At the r²SCAN level, AlMgCe3S7 (P63) (calculated at 300 K) shows a κ_lat of 1.9 W/(m·K), an isotopically pure κph of 1.9 W/(m·K), a lattice thermal conductivity κL for 100 nm grains of 1.3 W/(m·K), a thermal diffusivity α (lattice only) of 1.1 mm²/s, a CV per unit volume of 1.66 MJ/(m³ K) and a heat-capacity-weighted phonon–phonon linewidth in per cent of frequency of 2.1. At the r²SCAN level, Pb2BO3Br (P321) (calculated at 300 K) shows a κ_lat of 0.90 W/(m·K), an isotopically pure κph of 0.92 W/(m·K), a lattice thermal conductivity κL for 100 nm grains of 0.81 W/(m·K), a thermal diffusivity α (lattice only) of 0.59 mm²/s and a CV per unit volume of 1.52 MJ/(m³ K). According to r²SCAN, SrSO3 (P21/m) (calculated at 600 K) has a κ_lat of 1.4 W/(m·K), an isotopically pure κph of 1.4 W/(m·K), a lattice thermal conductivity κL for 100 nm grains of 1.3 W/(m·K), a thermal diffusivity α (lattice only) of 0.52 mm²/s and a CV per unit volume of 2.63 MJ/(m³ K). According to r2SCAN+U, Cr2CaBa2O6 (I4/mmm) (calculated at 600 K) has a κph ∥ a of 3.8 W/(m·K), a κL along b of 3.8 W/(m·K) and a c-axis lattice thermal conductivity of 1.6 W/(m·K). At the r2SCAN+U level, CuCoPdO4 (Imma) (at 300 K) shows a κ_lat of 19 W/(m·K), an isotopically pure κph of 20 W/(m·K), a lattice thermal conductivity κL for 100 nm grains of 9.7 W/(m·K), a thermal diffusivity α (lattice only) of 6.5 mm²/s, a CV per unit volume of 2.99 MJ/(m³ K) and a heat-capacity-weighted phonon–phonon linewidth in per cent of frequency of 0.92. At the r²SCAN level, BeZnSe2 (Cm) (calculated at 300 K) shows a κ_lat of 16 W/(m·K), an isotopically pure κph of 18 W/(m·K), a lattice thermal conductivity κL for 100 nm grains of 7.2 W/(m·K), a thermal diffusivity α (lattice only) of 8.9 mm²/s, a CV per unit volume of 1.84 MJ/(m³ K) and a heat-capacity-weighted phonon–phonon linewidth in per cent of frequency of 0.65. At the r²SCAN level, Mg2SrBaSi2 (P4mm) (calculated at 600 K) (remark: metallic, and in good metals electrons carry most of the heat; the lattice part leaves out scattering by electrons, so may be too high) shows a κ_lat of 1.8 W/(m·K), an isotopically pure κph of 1.8 W/(m·K), a lattice thermal conductivity κL for 100 nm grains of 1.4 W/(m·K), a thermal diffusivity α (lattice only) of 1.2 mm²/s, a CV per unit volume of 1.50 MJ/(m³ K) and a heat-capacity-weighted phonon–phonon linewidth in per cent of frequency of 3.8. According to r2SCAN+U, MnCuAg2O4 (P2/m) (calculated at 600 K) has a κph ∥ a of 3.0 W/(m·K), a κL along b of 8.7 W/(m·K) and a c-axis lattice thermal conductivity of 5.9 W/(m·K). At the r²SCAN level, olivine InLiGeO4 (calculated at 300 K) shows a κph ∥ a of 2.5 W/(m·K), a κL along b of 3.8 W/(m·K) and a c-axis lattice thermal conductivity of 3.4 W/(m·K). According to r²SCAN, AgY3GeS7 (P63) (calculated at 300 K) has a κ_lat of 1.4 W/(m·K), an isotopically pure κph of 1.4 W/(m·K), a lattice thermal conductivity κL for 100 nm grains of 1.2 W/(m·K), a thermal diffusivity α (lattice only) of 0.78 mm²/s, a CV per unit volume of 1.81 MJ/(m³ K) and a heat-capacity-weighted phonon–phonon linewidth in per cent of frequency of 2.6. According to r²SCAN, Sr3YRhO6 (R-3c) (at 300 K) has a κph ∥ a of 4.7 W/(m·K), a κL along b of 4.7 W/(m·K) and a c-axis lattice thermal conductivity of 8.5 W/(m·K). According to r²SCAN, AlGa2ScO6 (C2/c) (calculated at 300 K) has a κph ∥ a of 10 W/(m·K), a κL along b of 11 W/(m·K) and a c-axis lattice thermal conductivity of 16 W/(m·K).